Simulation summary

magnesium orthovanadate (Cmce), -0.5% equibiaxial strain in (001) by r2SCAN (remark: without LO-TO splitting) -> highest Γ-point phonon frequency 930 cm⁻¹
Mn3Ru4Ga (Pmmm) by r2SCAN -> ρλ product along the least favorable axis 17.8 ×10⁻¹⁶ Ω m², degree of spin polarization of the current 31 %
Ta3NbW2 (P4/mmm) by r2SCAN -> CIE L* 76, CIE a* 3, CIELAB yellow-blue coordinate b* 1, chroma C* 3
Tm2MgSe4 (Fd-3m) by r2SCAN+rVV10 -> enthalpy of formation -2.0 eV per atom
YScIn6 (P4/mmm) by r2SCAN -> Drude plasma frequency in the a direction 6.1 eV, plasma energy along the c axis 6.1 eV
CdZnGe2P4 (I-4) by HSE06 + SOC -> intrinsic Seebeck coefficient at 900 K with DOS scattering -687 μV K⁻¹
Ge2Se3S (Cm) by r2SCAN and r2SCAN+rVV10 (remark: signs depend on the cell's orientation) -> r33^el -0.75 pm/V, r11^el 0.78 pm/V, r42^el 0.27 pm/V, r31^el 0.20 pm/V, r23^el 0.17 pm/V, r51^el 0.00 pm/V
Mg2HgTe3 (Cc) by G0W0@r2SCAN -> one-shot GW band gap 2.53 eV
ZrNb3In2C2 (P3m1) by r2SCAN -> computed bandgap 0.0 eV
Hf3FeCo2 (P-3m1), +4.5% shear strain between [11-20] and [1-100] by PBEsol -> density of states N(E) averaged over approximately EF ± 0.4 eV 0.789 states/eV per atom, spin polarization near EF 8.91 %, largest on-site spin moment 0.806 μ_B, energy relative to the unstrained structure 6.424 meV atom⁻¹, shearing stress 2.998 GPa
pliniusite (calcium fluorovanadate) by r2SCAN (remark: has imaginary modes; without LO-TO splitting) -> highest Γ-point phonon frequency 944 cm⁻¹
CeCdSn2 (P4/mmm) by r2SCAN -> optical reflectivity R at 450 nm 58 %, optical reflectivity R at 550 nm 65 %, optical reflectivity R at 633 nm 65 %, optical reflectivity R at 650 nm 65 %
ScMgGaSn (Pmmm) by r2SCAN -> elastic stiffness C44 46.3 GPa, elastic stiffness C55 29.6 GPa, elastic stiffness C66 31.4 GPa
CsNa2PSe4 (I-42m) by HSE06 -> computed bandgap 2.8 eV
C18H12ClN2O2Rh (P-1) by r2SCAN+rVV10 -> effective mass of electrons (15° from the normal to the a–c plane) 2.0 mₑ, electron effective mass me* at 14° from a 10 mₑ, electron mass 5° off the ab-plane normal 41 mₑ
HgPuRuO6 (C2/c), 99Ru Mössbauer spectrum by r2SCAN -> isomer shift at Ru nuclei with respect to a metallic Ru absorber -0.03 mm/s, Ru quadrupole coupling constant -0.17 mm/s, electric field gradient (EFG) Vzz at ruthenium nuclei -2.14 ×10²¹ V/m², Ru quadrupolar asymmetry parameter ηQ 0.01
La3Si6N11 (P4bm), (111)-oriented surface, 2 N termination above 2 Si, from the bulk band edges by HSE06 -> surface IP 6.3 eV
Ag2AuIn (P4/mmm) by rev-vdW-DF2 -> density of states N(E) averaged over approximately EF ± 0.2 eV 0.298 states/eV per atom, average Fermi velocity 11.82 10⁵ m/s
AlF3 (Cmcm), interstitial F by HSE06 -> donor level (+/0) above Ev 0.59 eV, donor ionization energy (+/0) 9.66 eV, acceptor ionization energy (0/-) 5.88 eV, acceptor level (0/-) below Ec 4.37 eV
Ta2Mo3W3 (Pmmm), 1:1 superlattice by PET-OMAD-S (machine-learned potential) -> Hill-averaged shear modulus GH 93.81 GPa, Young's modulus (Voigt–Reuss–Hill average) 250.8 GPa, νH 0.337, vL (polycrystal) 4.936 km s⁻¹, isotropic aggregate VS 2.450 km s⁻¹, Debye temperature from elastic constants 325.2 K
Hg3Zn5S5Se3 (P3m1), +2.4% (0001) biaxial strain, out-of-plane dimension fixed by r2SCAN (remark: without LO-TO splitting) -> highest Γ-point phonon frequency 318 cm⁻¹
ZrNb3CN3 (Amm2) by PET-OMAD-S (machine-learned potential) -> lowest q = 0 optical phonon frequency ν_opt (minus sign if imaginary) 71.92 cm⁻¹
Hf2Ni2AlSb (I-42d), CB electrons by r2SCAN + SOC (remark: The undoped crystal's own electrons and holes change the coefficient by 10 μV/K or more up to 10¹⁸ per cm³ at 600 K and up to 10¹⁹ at 900 K, and the second set's often at heavier doping and lower temperature too. Those values hang on the gap, and on giving electrons and holes the same relaxation time. HSE06 gives these bands a gap of 0.59 eV) -> Seebeck coefficient S at T = 900 K and doping concentration 1e+18 cm⁻³ -275 μV K⁻¹, Seebeck coefficient S at T = 900 K and doping concentration 1e+19 cm⁻³ -341 μV K⁻¹, Seebeck coefficient S at T = 900 K and doping concentration 1e+20 cm⁻³ -299 μV K⁻¹, Seebeck coefficient S at T = 900 K and doping concentration 1e+21 cm⁻³ -129 μV K⁻¹
KEuSiS4 (P21) by r2SCANh -> magnetic moment 0.9 μB per atom